La2NiPd in Amm2
functional: r²SCAN
E_f: -0.54 eV atom⁻¹